The (Al_Ti + Ga_Ti) complex in rutile (TiO2) was studied in HSE (remark: sensitive to the host's soft mode), where its transition level above valence band (0/-2) equals 0.49 eV and its transition level below conduction band (0/-2) equals 2.89 eV. Within HSE, the Se_P defect in SrGe2P2 in P42mc, #105 is found to have a transition level above valence band (+1/0) of 1.11 eV and a transition level below conduction band (+1/0) of 0.01 eV. The Se_Zn defect in Cd2ZnSe3 in Imm2, #44 was studied in DD-RSH-CAM, where its transition level above valence band (-1/-2) equals 2.02 eV and its transition level below conduction band (-1/-2) equals 0.21 eV. Within DD-RSH-CAM, the Si_N defect in gamma-Si3N4 is found to have a transition level above valence band (+3/+2) of 2.83 eV, a transition level below conduction band (+3/+2) of 2.56 eV, a transition level above valence band (+2/+1) of 3.08 eV, a transition level below conduction band (+2/+1) of 2.31 eV, a transition level above valence band (+1/0) of 3.44 eV and a transition level below conduction band (+1/0) of 1.95 eV.